First-principles data

GaAl2BN4 in I-42m, tetragonal by DFT-LDA => theoretical band gap 3.01 eV